Calculations on a sulfur vacancy defect (v<sub>S</sub>) in Cd1 Cl1 S2 Sb1 in Pnma, No. 62 (growth environment most conducive to this defect, lattice site 4c (0.24, 0.25, 0.33)) with r2SCAN with HSE06 band edges yield a formation energy at the VBM for charge state +2 of -1.29 eV. With r2SCAN+U, we obtain for F5 Tl2 V1 in C2/c, No. 15 a formation energy of -2.61 eV per atom. With r²SCAN, we obtain for Al1 Hf1 Rh2 in P4/mmm, No. 123 a λ at the reflectance dip of 520 nm and a reflectivity at the dip of 37 %. With AFQMC, we obtain for As1 I1 S1 in P2<sub>1</sub>/m, No. 11 an E<sub>coh</sub> of 2.618 eV per atom. Calculations on LiBa2TcH6 in P-3m1 with r2SCAN shifted to the HSE06 gap yield a calculated absorption onset energy minus bandgap of 0.26 eV, a threshold energy for direct absorption of 10 per micrometer of 2.93 eV, a direct absorption coefficient at 589 nm of 0.00 per μm and an ideal PCE at 0.5 μm absorber thickness (direct transitions only) of 7.2 %. With HSE, we obtain for In1 Ni2 Pd1 Sb1 in P3m1, No. 156 (at 10 gigapascals) a calculated band gap E<sub>g</sub> of 0.00 eV. Calculations on As1 S2 Sb2 in C2/m, No. 12 with r²SCAN yield a temperature derivative of the conduction band minimum energy at 300 K without thermal expansion of -0.27 meV/K, a zero-point renormalization of the conduction band minimum at fixed lattice parameters of -37 meV and a conduction band edge shift at 300 K (fixed lattice) of -101 meV. With r²SCAN, we obtain for C1 Cu1 K1 O3 in Cmce, No. 64 a shear elastic modulus of 18 GPa and a modulus of elasticity of 46 GPa. With r²SCAN, we obtain for Ti6Cr7 in R-3m a magnetic ordering (Curie) temperature of 19 K, a MFA critical temperature T<sub>c</sub> of 27 K, a Weiss temperature θ<sub>W</sub> of 27 K and a bandwidth of spin-wave excitations of 34 meV. Calculations on C<sub>6</sub>H<sub>18</sub>N<sub>4</sub>O<sub>7</sub>S<sub>2</sub> in P-1, No. 2 with r2SCAN+rVV10 yield a hull distance of 354 meV per atom, an E<sub>coh</sub> of 3.96 eV per atom and a D<sub>calc</sub> of 1.70 g/cm³. With r2SCAN+rVV10, we obtain for a neutral oxygen vacancy defect (v<sub>O</sub>) in cubic antiperovskite Ba<sub>3</sub>SnO (O-rich) a ΔE<sub>f</sub> of 6.93 eV. With r²SCAN, we obtain for Mo2P in P21/m a Mo 4d PDOS at E<sub>F</sub> (states/eV/Mo atom) of 0.67 and a P 3p PDOS at E<sub>F</sub> (states/eV/P atom) of 0.077. Calculations on Al1 In5 N6 in P3m1, No. 156 with r²SCAN yield a volume of 14.7 Å^3/atom. With r²SCAN, we obtain for Mo2MnB2 in Immm a logarithmic derivative of the magnetic moment with respect to volume of 3.00 and a bulk modulus of elasticity of 259 GPa. Calculations on Br1 F2 Na1 in P6<sub>3</sub>/mmc, No. 194 with r²SCAN yield a volume of 18.1 Å^3/atom. With r²SCAN, we obtain for Mg1 P2 Sn1 in Pna2<sub>1</sub>, No. 33 a magnetic moment of 0.00 Bohr magnetons per atom.